Calculated properties

## Mg6Ga3Sn (P21/c)
r²SCAN results
mean Bader basin volume (Mg): 8.5 Å³
mean Bader basin volume (Ga): 38.9 Å³
mean Bader basin volume (Sn): 45.4 Å³

## KBeScSe3 (Cmcm, #63)
r²SCAN results
mean Bader basin volume (K): 21.6 Å³
mean Bader basin volume (Be): 2.5 Å³
mean Bader basin volume (Sc): 10.5 Å³
mean Bader basin volume (Se): 36.9 Å³

## Hf3Pt2Al4 (C2/m, #12)
r²SCAN results
mean Bader basin volume (Hf): 15.0 Å³
mean Bader basin volume (Pt): 30.5 Å³
mean Bader basin volume (Al): 12.3 Å³

## MgPd8Sn2 (Immm, #71)
r²SCAN results
mean Bader basin volume (Mg): 5.5 Å³
mean Bader basin volume (Pd): 18.1 Å³
mean Bader basin volume (Sn): 15.5 Å³

## Fe2NiPt4Cu (P4mm)
r²SCAN results
mean Bader basin volume (Fe): 9.9 Å³
mean Bader basin volume (Ni): 9.9 Å³
mean Bader basin volume (Pt): 17.2 Å³
mean Bader basin volume (Cu): 10.3 Å³

## YRh4ZnAl2 (P4/mmm, #123)
r²SCAN results
mean Bader basin volume (Y): 12.2 Å³
mean Bader basin volume (Rh): 20.1 Å³
mean Bader basin volume (Zn): 10.9 Å³
mean Bader basin volume (Al): 7.5 Å³

## C14H21BrO3 (P2_1, #4)
r2SCAN+rVV10 results
mean Bader basin volume (C): 7.3 Å³
mean Bader basin volume (H): 6.1 Å³
mean Bader basin volume (O): 13.5 Å³
mean Bader basin volume (Br): 33.6 Å³

## Li4CoCl6 (Cc)
r2SCAN+U results
mean Bader basin volume (Li): 3.9 Å³
mean Bader basin volume (Co): 12.6 Å³
mean Bader basin volume (Cl): 35.4 Å³

## C32H34N2O2S2 (P-1)
r2SCAN+rVV10 results
mean Bader basin volume (C): 9.2 Å³
mean Bader basin volume (H): 6.8 Å³
mean Bader basin volume (O): 17.6 Å³
mean Bader basin volume (N): 11.1 Å³
mean Bader basin volume (S): 24.2 Å³

## Ta2B (I4/mcm)
r²SCAN results
mean Bader basin volume (Ta): 14.6 Å³
mean Bader basin volume (B): 11.5 Å³

## Sc8GeAs3Se4 (R-3m, #166)
r²SCAN results
mean Bader basin volume (Sc): 11.3 Å³
mean Bader basin volume (Ge): 30.0 Å³
mean Bader basin volume (As): 29.9 Å³
mean Bader basin volume (Se): 29.8 Å³

## CaLa2Rh (R-3m, #166)
r²SCAN results
mean Bader basin volume (Ca): 46.5 Å³
mean Bader basin volume (La): 35.1 Å³
mean Bader basin volume (Rh): 30.7 Å³

## TlAg2CaCl8 (P2/m, #10)
r2SCAN+rVV10 results
mean Bader basin volume (Tl): 18.1 Å³
mean Bader basin volume (Ag): 18.0 Å³
mean Bader basin volume (Ca): 13.1 Å³
mean Bader basin volume (Cl): 29.9 Å³

## Sc5Ti3N8 (R-3m)
r²SCAN results
mean Bader basin volume (Sc): 8.5 Å³
mean Bader basin volume (Ti): 7.9 Å³
mean Bader basin volume (N): 12.8 Å³

## La4IrIn3 (P4/mmm, #123)
r²SCAN results
mean Bader basin volume (La): 24.4 Å³
mean Bader basin volume (Ir): 28.3 Å³
mean Bader basin volume (In): 34.8 Å³

## Hg3ZrSe2F6 (P-3m1)
r²SCAN results
mean Bader basin volume (Hg): 23.7 Å³
mean Bader basin volume (Zr): 9.9 Å³
mean Bader basin volume (Se): 29.1 Å³
mean Bader basin volume (F): 15.7 Å³

## C8H14O6 (P21)
r2SCAN+rVV10 results
mean Bader basin volume (C): 6.7 Å³
mean Bader basin volume (H): 5.3 Å³
mean Bader basin volume (O): 15.9 Å³

## Sc2Ni2Al (C2/c, #15)
r²SCAN results
mean Bader basin volume (Sc): 11.5 Å³
mean Bader basin volume (Ni): 21.6 Å³
mean Bader basin volume (Al): 14.0 Å³

## YPt5 (Cmmm, #65)
r²SCAN results
mean Bader basin volume (Y): 11.9 Å³
mean Bader basin volume (Pt): 17.6 Å³

## LaTiO3 (R-3c, #167)
r2SCAN+U results
mean Bader basin volume (La): 17.8 Å³
mean Bader basin volume (Ti): 7.7 Å³
mean Bader basin volume (O): 12.3 Å³

## SrPb(CN2)Cl2 (Cm, #8)
r²SCAN results
mean Bader basin volume (Sr): 18.4 Å³
mean Bader basin volume (Pb): 23.8 Å³
mean Bader basin volume (C): 6.5 Å³
mean Bader basin volume (N): 17.4 Å³
mean Bader basin volume (Cl): 32.0 Å³

## Ca2PaIr2 (C2/c, #15)
r²SCAN results
mean Bader basin volume (Ca): 15.2 Å³
mean Bader basin volume (Pa): 26.5 Å³
mean Bader basin volume (Ir): 34.1 Å³

## RbKWS4 (P2_1/m, #11)
r2SCAN+rVV10 results
mean Bader basin volume (Rb): 28.0 Å³
mean Bader basin volume (K): 20.8 Å³
mean Bader basin volume (W): 15.1 Å³
mean Bader basin volume (S): 34.3 Å³

## C13SbN2H11Br2 (Cm, #8)
r2SCAN+rVV10 results
mean Bader basin volume (N): 13.1 Å³
mean Bader basin volume (H): 6.6 Å³
mean Bader basin volume (C): 10.7 Å³
mean Bader basin volume (Sb): 21.9 Å³
mean Bader basin volume (Br): 41.2 Å³

## NiPd9Pt2 (P4/mmm, #123)
r²SCAN results
mean Bader basin volume (Ni): 11.2 Å³
mean Bader basin volume (Pd): 14.6 Å³
mean Bader basin volume (Pt): 16.9 Å³

## ZrS (P6_3/mmc, #194)
r²SCAN results
mean Bader basin volume (Zr): 14.6 Å³
mean Bader basin volume (S): 20.9 Å³

## ScAu2Zn2Ga2 (R-3m, #166)
r²SCAN results
mean Bader basin volume (Sc): 11.0 Å³
mean Bader basin volume (Au): 24.0 Å³
mean Bader basin volume (Zn): 15.1 Å³
mean Bader basin volume (Ga): 16.1 Å³

## CaBiO3 (C2/m, #12)
r²SCAN results
mean Bader basin volume (Ca): 13.0 Å³
mean Bader basin volume (Bi): 15.0 Å³
mean Bader basin volume (O): 15.3 Å³

## Sr2Pd2In (Fdd2)
r²SCAN results
mean Bader basin volume (Sr): 20.8 Å³
mean Bader basin volume (Pd): 29.2 Å³
mean Bader basin volume (In): 30.2 Å³

## Na6PdCl8 (Fm-3m)
r²SCAN results
mean Bader basin volume (Na): 9.2 Å³
mean Bader basin volume (Pd): 16.0 Å³
mean Bader basin volume (Cl): 33.7 Å³

## ScOF (Fddd)
r²SCAN results
mean Bader basin volume (Sc): 8.4 Å³
mean Bader basin volume (O): 13.2 Å³
mean Bader basin volume (F): 13.2 Å³

## GdGa (Cmcm, #63)
r²SCAN results
mean Bader basin volume (Gd): 21.2 Å³
mean Bader basin volume (Ga): 27.6 Å³